Calculated properties

## metaboric acid (HBO2) (space group #29), (210) slab
r²SCAN+rVV10 results
surface ionization energy: 8.54 eV

## CsMgMnBr5 (space group #15)
r²SCAN+U+rVV10 results
electron mass (along c): 0.46 m_e
electron mass (normal to the bc plane): 0.64 m_e
electron mass (along b): 0.78 m_e

## Sc2MgPd4Ga (space group #123)
DFT-r2SCAN results
states at the Fermi level: 0.51 per eV per atom

## SmPoCl (space group #129)
r²SCAN+rVV10 results
mean electron effective mass: 0.40 electron masses

## WRh2Pt (space group #139)
DFT-r2SCAN results
wavelength (dip in reflectance): 700 nm
reflectance (dip in reflectance): 58 %

## Ca2CoNi3 (space group #12)
DFT-PBEsol results
lattice constant a: 8.564 Å
lattice constant b: 5.035 Å
lattice constant c: 4.943 Å
density: 5.948 g/cm³
mean distance to the nearest neighbour: 2.616 Å
β of the conventional cell: 124.4 °

## Ba2Sr3Al5Sn (space group #187)
DFT-r2SCAN results
electrons per atom (filled shells, Sn 5p): 4.2
band centre from the Fermi level (filled shells, Sn 5p): -1.12 eV

## Bi2In2Se5 (space group P-3m1)
r²SCAN+rVV10 results
mean Bader basin volume (Bi): 24.6 Å³
mean Bader basin volume (In): 20.5 Å³
mean Bader basin volume (Se): 30.8 Å³

## barium metatantalate (BaTa2O6) (space group #12), at 300 K
DFT-r2SCAN results
lattice thermal conductivity within one 100 nm grain (a): 2.4 W/(m K)
lattice thermal conductivity within one 100 nm grain (b): 5.1 W/(m K)
lattice thermal conductivity within one 100 nm grain (c): 1.9 W/(m K)

## KSn2Br5 (space group I4/mcm), (102) surface, ending in Sn over Br, from the bulk band edges
DFT-HSE06 results
surface ionization energy: 6.37 eV

## La2MnGe4 (space group #38)
DFT-r2SCAN results
states at the Fermi level: 0.37 per eV per atom

## Ti4C2GeCd (space group #187)
DFT-r2SCAN results
formation energy: -0.80 eV per atom

## Ba2CaAl2As4 (space group #12), substitutional lanthanum impurity at the calcium site, in the growth that favours it most
r²SCAN+rVV10 with HSE06 band edges results
formation energy with Fermi level in mid gap: -0.01 eV

## HfTe3 (space group P21/m)
vdW-DF3-opt1 results
formation energy: -0.64 eV per atom

## Y5In (space group Cm)
DFT-r2SCAN results
states at the Fermi level per eV per atom of its element (Y 4d): 0.61
states at the Fermi level per eV per atom of its element (In 5s): 0.015
states at the Fermi level per eV per atom of its element (In 5p): 0.35

## V4GePN2 (space group #187)
PET-OMat-S (machine-learned potential) results
bulk modulus: 188 GPa